crystal, space group, theory, remark, result
BaH8La2, "Immm, orthorhombic", DFT (r2SCAN), -, La quadrupolar coupling magnitude 28.5 MHz; highest nuclear quadrupole resonance frequency of lanthanum 6.11 MHz
AgCLa2Mn, "P4/mmm, tetragonal", DFT (r2SCAN), -, ε2^inter(3 eV) 9.3; ε2^inter(5 eV) 7.2
"SiAlON glass (28.7 at.% Si, 10.1 at.% Al, 38.6 at.% O and 22.6 at.% N)", -, r2SCAN+rVV10, a learned potential made the glass; this method failed its lab check; its conductivities tend to be low, Allen–Feldman κ at 600 K 1.46 W/(m·K)
BaO3Sb(111), "Fm-3m, cubic", DFT (r2SCAN), -, γ_surf 0.28 J/m²